First-principles data

Within DFT (r2SCAN), GdYbS3 (Cmcm) is found to have a volume of the conventional unit cell (Z = 4) of 451.8 Å³.
Within optB88-vdW, B4N3P (P-43m) is found to have a volume of the unit cell (8 atoms) of 59.22 Å³ and a volume per atom of 7.402 Å³.
Within MEAM (force field), MnCo3 (P63/mmc) is found to have a unit-cell volume (Z = 2) of 89.27 Å³.
Within DFT (LDA), Zr3O (R32) is found to have a cell volume V (hexagonal axes, Z = 12) of 815.5 Å³.
ErGa4 (Imma) was studied in DFT (r2SCAN), where its cell volume V (Z = 4) equals 364.6 Å³ and its volume per atom equals 18.23 Å³.
SrCo3Ni2As3 (Cmcm) was studied in DFT-PBE, where its volume of the unit cell equals 538.6 Å³ and its number of atoms in the cell equals 36.
Within DFT-PBE, BeZnS2 (P-4m2) is found to have a unit cell volume of 68.93 Å³ and a number of atoms in the cell of 4.
BaPtGaSn2 (I4mm) was studied in DFT (r2SCAN), where its unit cell volume (Z = 2) equals 252.4 Å³.
InBiTe2 (C2/m) was studied in DFT (LDA), where its unit-cell volume (16 atoms) equals 576.3 Å³ and its volume per atom equals 36.02 Å³.
Rb2ThCl4IBr (Cm) was studied in DFT-PBEsol, where its unit cell volume equals 632.8 Å³ and its number of formula units Z equals 2.
AgRhP2S6 (P-31c) was studied in DFT (r2SCAN), where its unit-cell volume equals 424.8 Å³ and its number of atoms in the cell equals 20.
zinc-blende aluminum arsenide was studied in GFN1-xTB (tight binding), where its unit cell volume equals 173.6 Å³ and its number of atoms in the cell equals 8.
Within DFT-PBEsol, Mg2Sn2P3Sb (C2) is found to have a unit cell volume (16 atoms) of 429.6 Å³ and a volume per atom of 26.85 Å³.
Within r2SCAN+U, Ni7CoTa16O48 (C2/m) is found to have a unit cell volume (Z = 2) of 1634 Å³ and a volume per atom of 11.35 Å³.
Al2NP (P-4m2) was studied in MACE-MPA-0 (machine-learned potential), where its cell volume (4 atoms) equals 59.06 Å³.
Within PET-MAD-S 1.6 (machine-learned potential), Nb3RuCN2 (Imm2) is found to have a cell volume V of 165.1 Å³, a number of formula units Z of 2 and a volume per atom of 11.80 Å³.
Within PET-MAD-S 1.6+D3(BJ) (machine-learned potential), WMoS2Te2 (Cm) is found to have a unit cell volume of 255.4 Å³, a number of formula units Z of 2 and a volume per atom of 21.29 Å³.
L12 Pt3Fe (Pm-3m) was studied in r2SCAN+rVV10, where its conventional cell volume (Z = 1) equals 58.19 Å³.
B2NP (Amm2) was studied in r2SCAN+D4, where its unit cell volume equals 302.9 Å³ and its number of formula units Z equals 6.
Within PET-MAD-S 1.6+D3(BJ) (machine-learned potential), Ge13SiC2 (Cm) is found to have a conventional cell volume (32 atoms) of 617.5 Å³ and a volume per atom of 19.30 Å³.
LaMn2O6 (P-31m) was studied in DFT (r2SCAN), where its conventional cell volume (9 atoms) equals 108.9 Å³ and its volume per atom equals 12.10 Å³.
Within DFT-PBEsol, FeMn2Pt (P4/mmm) (remark: doubtful) is found to have a unit cell volume of 47.20 Å³, a number of atoms in the cell of 4 and a volume per atom of 11.80 Å³.
Hf4C3N (Pm-3m) was studied in DFT (r2SCAN), where its volume of the conventional unit cell equals 98.08 Å³ and its number of formula units Z equals 1.
LiSrGaN2 (P3m1) was studied in DFT (r2SCAN), where its volume of the conventional unit cell (5 atoms) equals 63.80 Å³.
B4N3As (Amm2) was studied in rVV10, where its unit cell volume (32 atoms) equals 362.2 Å³.
Within TM, YHfSb (P4/nmm) is found to have a conventional cell volume (6 atoms) of 146.3 Å³ and a volume per atom of 24.39 Å³.
Within vdW-DF3-opt1, Ba2STe (P4/mmm) is found to have a cell volume of 150.1 Å³ and a number of atoms in the cell of 4.
Within TM, TiCu2 (Cmcm) is found to have a volume of the unit cell of 155.4 Å³, a number of formula units Z of 4 and a volume per atom of 12.95 Å³.
Within PBE+D3(BJ), SnPtTe4 (P2/m) is found to have a unit cell volume of 161.7 Å³ and a number of formula units Z of 1.
SrTiO3 (strontium titanate) (P4mm) was studied in PET-OMAD-S (machine-learned potential), where its unit cell volume equals 58.95 Å³, its number of formula units Z equals 1 and its volume per atom equals 11.79 Å³.
Within hybrid DFT (HSE06), AlIn3Ge4O14 (R-3m) is found to have a volume of the unit cell (hexagonal axes) of 667.7 Å³ and a number of atoms in the cell of 66.
Bi2SSe2 (Pnma) was studied in DFT (r2SCAN), where its volume of the conventional unit cell (Z = 4) equals 561.0 Å³ and its volume per atom equals 28.05 Å³.